1. orthorhombic lead selenide (Cmcm, #63): hybrid DFT (HSE06) ε∞ 14.6, index of refraction (n) 3.82, refractive index anisotropy (Δn) 0.854, normal-incidence reflectance below the band gap 0.342, electronic polarizability 11.1 Å³ per formula unit [experiment: PbSe (Fm-3m): refractive index = 4.59 (298 K, wavelengths above 3 um); PbSe (rock-salt, Fm-3m): electronic permittivity = 23]
2. PrBi2O4Cl (P4/mmm): hybrid DFT (HSE06) ε∞ 4.92, index of refraction (n) 2.22, refractive index anisotropy (Δn) 0.164, normal-incidence reflectance below the band gap 0.143, electronic polarizability 19.1 Å³ per formula unit
3. tetragonal MgCuAs (P4/nmm, #129): hybrid DFT (HSE06) ε∞ 14.5, index of refraction (n) 3.81, refractive index anisotropy (Δn) 0.215, normal-incidence reflectance below the band gap 0.342, electronic polarizability 9.61 Å³ per formula unit
4. orthorhombic cesium monofluorophosphate (Pnma, #62): hybrid DFT (HSE06) ε∞ 2.34, index of refraction (n) 1.53, refractive index anisotropy (Δn) 0.026, normal-incidence reflectance below the band gap 0.044, electronic polarizability 10.8 Å³ per formula unit
5. monoclinic Ba2CaAs2 (P21/c, #14): r2SCAN and r2SCAN+rVV10 ε∞ 7.15, lattice contribution to the static dielectric constant 9.29, index of refraction (n) 2.67, refractive index anisotropy (Δn) 0.056, normal-incidence reflectance below the band gap 0.208, electronic polarizability 28.2 Å³ per formula unit
6. orthorhombic indium oxyhydroxide (Pmn21, #31): hybrid DFT (HSE06) ε∞ 3.65, index of refraction (n) 1.91, refractive index anisotropy (Δn) 0.018, normal-incidence reflectance below the band gap 0.098, electronic polarizability 4.50 Å³ per formula unit
7. monoclinic Sr(BrO3)2·H2O (C2/c, #15): DFT (r2SCAN) ε∞ 2.92, lattice contribution to the static dielectric constant 5.84, index of refraction (n) 1.71, refractive index anisotropy (Δn) 0.102, normal-incidence reflectance below the band gap 0.069, electronic polarizability 14.7 Å³ per formula unit
8. orthorhombic Bi3CoO7 (Ama2, #40): hybrid DFT (HSE06) ε∞ 7.00, index of refraction (n) 2.64, refractive index anisotropy (Δn) 0.177, normal-incidence reflectance below the band gap 0.204, electronic polarizability 23.1 Å³ per formula unit